Calculated properties

formula & symmetry & system & theory & remark & result \\
\hline
ZnCoFe4O8 & F-43m & (110) facet, on: cation & r2SCAN+U & with the H2O split & ΔE_ads(H2O) at a metal/metalloid cation site -2.01 eV; relative energy of adsorption ΔEad(H2O) − ΔEad(NH3) at a surface metal or metalloid ion -0.22 eV \\
MgVO3 & Pnma & (120) surface & r2SCAN+U & - & ΔE_ads(H2O) at a metal/metalloid cation site -0.88 eV; ΔE_ads(CO) at a metal/metalloid cation site -0.36 eV; relative energy of adsorption ΔEad(CO) − ΔEad(H2O) at a surface metal or metalloid ion 0.52 eV \\